Simulation summary

[r2SCAN, harmonic] Re₄Ta₇B₄ (Immm): ratio of the lowest phonon gap's upper edge to its lower by r2SCAN (1 if there is no gap) = 2.15, zero-point energy by r2SCAN = 52.1 meV per atom, vibrational entropy at 298 K by r2SCAN = 375 J/(mol K)